{"formula": "tetragonal copper", "sg": "I4/mmm", "xc": "MEAM (force field)", "cell volume [Å³]": 23.35, "number of atoms in the cell": 2}
{"formula": "trigonal AlB2As2Sb", "sg": "P3m1", "xc": "r2SCANh", "cell volume [Å³]": 108.9, "number of formula units Z": 1}